Calculated properties

formula & space group & method & result \\
\hline
ε-gallium telluride & - & r2SCAN+rVV10 & n(Ga 4s) per atom summed over filled states 1.2; mean energy of the filled gallium 4s states measured from the valence band edge -7.11 eV; n(Ga 4p) per atom summed over filled states 1.9; n(Te 5s) per atom summed over filled states 1.7; mean energy of the filled tellurium 5s states measured from the valence band edge -11.59 eV; n(Te 5p) per atom summed over filled states 4.2 \\
Mn$_{4}$Au$_{2}$CN & P-3m1, #164 & r²SCAN & n(N 2p) per atom summed over filled states 4.5; N 2p-band center vs. E$_{F}$ (occupied states) -5.36 eV \\
CaAuZn$_{5}$ & Pnma, #62 & r²SCAN & n(Au 5d) per atom summed over filled states 9.8; Au 5d-band center vs. E$_{F}$ (occupied states) -4.87 eV; n(Zn 3d) per atom summed over filled states 10; Zn 3d-band center vs. E$_{F}$ (occupied states) -7.71 eV \\
MgZnMn$_{4}$S$_{8}$ & C2/m, #12 & r²SCAN & n(Zn 3d) per atom summed over filled states 10; Zn 3d-band center vs. E$_{F}$ (occupied states) -7.13 eV; n(Mn 3d) per atom summed over filled states 5.3; Mn 3d-band center vs. E$_{F}$ (occupied states) -3.57 eV; n(S 3p) per atom summed over filled states 4.9; S 3p-band center vs. E$_{F}$ (occupied states) -3.55 eV \\
Sc$_{2}$Pt$_{2}$InAl$_{3}$ & Cm, #8 & r²SCAN & n(In 5p) per atom summed over filled states 2.4; In 5p-band center vs. E$_{F}$ (occupied states) -3.23 eV; n(Al 3p) per atom summed over filled states 2.3; Al 3p-band center vs. E$_{F}$ (occupied states) -3.35 eV \\
Ag$_{4}$IBrCl$_{2}$ & I-4, #82 & r2SCAN+rVV10 & n(Cl 3p) per atom summed over filled states 5.6; mean energy of the filled chlorine 3p states measured from the valence band edge -3.56 eV \\
Zr$_{2}$CoGa$_{8}$ & P4/mmm, #123 & r²SCAN & n(Ga 4p) per atom summed over filled states 2.0; Ga 4p-band center vs. E$_{F}$ (occupied states) -4.22 eV \\
Ti7Co3 & P63mc & r²SCAN & n(Ti 3d) per atom summed over filled states 2.9; Ti 3d-band center vs. E$_{F}$ (occupied states) -1.57 eV; n(Co 3d) per atom summed over filled states 7.9; Co 3d-band center vs. E$_{F}$ (occupied states) -2.21 eV \\
CsV$_{2}$P$_{5}$O$_{16}$ & Pc, #7 & r2SCAN+U & n(Cs 5p) per atom summed over filled states 6.0; mean energy of the filled cesium 5p states measured from the valence band edge -7.26 eV; n(V 3d) per atom summed over filled states 3.0; mean energy of the filled vanadium 3d states measured from the valence band edge -2.27 eV; n(P 3p) per atom summed over filled states 1.1; mean energy of the filled phosphorus 3p states measured from the valence band edge -7.15 eV \\
Rh$_{5}$IrGa$_{6}$ & Immm, #71 & r²SCAN & n(Ga 4p) per atom summed over filled states 2.0; Ga 4p-band center vs. E$_{F}$ (occupied states) -5.10 eV \\
Sr$_{2}$Pd$_{4}$In$_{3}$Ge & P-4m2, #115 & r²SCAN & n(Ge 4s) per atom summed over filled states 1.5; Ge 4s-band center vs. E$_{F}$ (occupied states) -8.39 eV; n(Ge 4p) per atom summed over filled states 3.0; Ge 4p-band center vs. E$_{F}$ (occupied states) -2.65 eV \\
Ba5PbP2 & I4/mcm & r2SCAN+rVV10 & n(P 3p) per atom summed over filled states 4.9; mean energy of the filled phosphorus 3p states measured from the valence band edge -1.84 eV \\